Simulation summary

r2SCAN + SOC predicts that BaV2O6 [C2/m] has a spin splitting of the valence band of 0.00 meV, a valence-band spin-splitting strength αv of 0.00 eV Å, a spin splitting of the conduction band of 0.00 meV and a CB spin-splitting coefficient α of 0.00 eV Å.
r2SCAN + SOC gives CuMgCl₃ [P2₁/m] a spin splitting of the valence band of 0.00 meV, a valence-band spin-splitting strength αv of 0.00 eV Å, a spin splitting of the conduction band of 0.00 meV and a CB spin-splitting coefficient α of 0.00 eV Å.